DFT results

Within r2SCAN, sodium at the tin position next to nitrogen at the oxygen position (Na_Sn–N_O) in tetragonal tin monoxide is found to have a lowest obtained energy ΔE_min at 4.24 Å defect spacing and charge -2, measured from the closest-pair configuration of -0.62 eV and a lowest obtained energy ΔE_min at 4.41 Å defect spacing and charge -2, measured from the closest-pair configuration of -0.46 eV.
Within r2SCAN, tin at the zinc position next to magnesium at the zinc position (Sn_Zn–Mg_Zn) in zincite (zinc oxide) is found to have a lowest obtained energy ΔE_min at 4.56 Å defect spacing and charge +2, measured from the closest-pair configuration of -0.05 eV.